{"compound": "La2IrRhB2N2 (0 0 1) surface", "space_group": "P-4m2", "system": "22.5 Å film", "method": "optB88-vdW", "calculated energy band gap [eV]": 0.0}
{"compound": "CrMnAl", "space_group": "P3m1", "method": "HSE06", "calculated energy band gap [eV]": 0.0}
{"compound": "Ba2Pt7Al12", "space_group": "P-6", "method": "r2SCAN", "DOS at the Fermi level (SOC included) [per eV per atom]": 0.35}
{"compound": "MgMn2F6", "space_group": "P42/mnm", "system": "at 300 K", "method": "r2SCAN+U", "lattice thermal conductivity along the a axis within a single 100 nm grain [W/(m·K)]": 5.0, "grain-interior phonon thermal conductivity parallel to b at 100 nm grain size [W/(m·K)]": 5.0, "grain-interior phonon thermal conductivity parallel to c at 100 nm grain size [W/(m·K)]": 5.7}
{"compound": "Li4Ca(BO3)2", "space_group": "Pnnm", "system": "Ca on the Li site (Ca_{Li}), site 4g at 0.17 0.45 0, in the growth that favours it most", "method": "r2SCAN with HSE06 band edges", "formation energy in the +1 charge state with the Fermi level at the valence band maximum [eV]": -3.00, "formation energy in the 0 charge state with the Fermi level at the valence band maximum [eV]": 2.64, "formation energy in the -1 charge state with the Fermi level at the valence band maximum [eV]": 8.42}
{"compound": "Na2Zn2Si2O7", "space_group": "Ama2", "system": "positive charge carriers (holes)", "method": "HSE06 with spin–orbit coupling", "peak τ-scaled power factor σS²/τ at 300 K [×10¹⁰ W/(m K² s)]": 15, "peak τ-scaled power factor σS²/τ at 600 K [×10¹⁰ W/(m K² s)]": 21, "peak τ-scaled power factor σS²/τ at 900 K [×10¹⁰ W/(m K² s)]": 22}
{"compound": "Cu2HgRuSe4", "space_group": "P21/c", "method": "r2SCAN+rVV10", "atomic volume [Å³ per atom]": 20}
{"compound": "MnGeSe4", "space_group": "P2/m", "system": "sheet, 2 layers", "method": "r2SCAN+rVV10", "electronic density of states near the Fermi level (within about 0.2 eV) [states/eV per atom]": 0.191, "spin polarization near EF [%]": 6.22, "highest spin magnetic moment among all atomic sites [μ_B]": 3.205}
{"compound": "Co2PdPt2", "space_group": "C2/m", "method": "r2SCAN", "bulk modulus K [GPa]": 208}
{"compound": "V2CrIr9", "space_group": "P4/mmm", "method": "r2SCAN", "EFG Vzz (V) [×10²¹ V/m²]": 0.00, "EFG Vzz (Cr) [×10²¹ V/m²]": 1.06, "quadrupole asymmetry parameter for chromium": 0.00, "magnitude of the Cr quadrupole coupling constant [MHz]": 3.84, "highest nuclear quadrupole resonance frequency of chromium [MHz]": 1.92}
{"compound": "Ti4TaC4", "space_group": "I4/m", "method": "r2SCAN", "single-crystal elastic constant C11 [GPa]": 468, "single-crystal elastic constant C12 [GPa]": 91.2, "single-crystal elastic constant C13 [GPa]": 116, "single-crystal elastic constant C33 [GPa]": 461, "single-crystal elastic constant C44 [GPa]": 138, "single-crystal elastic constant C66 [GPa]": 173}
{"compound": "Ti6PdSb2", "space_group": "P-62m", "method": "r2SCAN", "maximum ρλ over the transport axes [×10⁻¹⁶ Ω m²]": 66.4}
{"compound": "BiIn3Te2", "space_group": "P-3m1", "system": "(01-11) surface", "method": "r2SCAN+rVV10", "work function φ [eV]": 4.3}
{"compound": "delafossite copper scandium oxide", "space_group": "R-3m", "system": "n-type conduction", "method": "HSE06 with spin–orbit coupling", "thermopower at 900 K for a doping level of 1e+18 cm⁻³ [uV/K]": -732, "thermopower at 900 K for a doping level of 1e+19 cm⁻³ [uV/K]": -534, "thermopower at 900 K for a doping level of 1e+20 cm⁻³ [uV/K]": -338, "thermopower at 900 K for a doping level of 1e+21 cm⁻³ [uV/K]": -161}
{"compound": "NbS2ICl", "space_group": "P-1", "method": "r2SCAN+rVV10", "electron effective mass parallel to the layers [m_0]": 0.99, "electron DOS mass mde [m_0]": 1.6, "effective density of states in the conduction band at 300 K [cm⁻³]": 5.1e+19, "energy separation between the two lowest conduction bands [eV]": 0.57, "effective mass (holes) [m_0]": 3.7, "effective mass of holes within the layers [m_0]": 3.3}
{"compound": "Ca2AgN (0 0 1) surface", "space_group": "Cmcm", "system": "7.3 Å film", "method": "r2SCAN+D3(BJ)", "work function φ [eV]": 2.6}